DFT results

## rhombohedral AsCdInS (#160), (01-18) face, outermost layer AsCdInS, subsurface AsCdInS
r²SCAN+rVV10 results
mean surface energy: 0.62 J/m²
mean tensile surface stress averaged over directions: 0.5 N/m

## Pt5GaP (P4/mmm), (100) surface, ending in Pt3P over Pt2Ga and, on the other side, ending in Pt2Ga over Pt3P
DFT (r2SCAN) results
mean surface energy: 1.70 J/m²
mean tensile surface stress averaged over directions: 2.3 N/m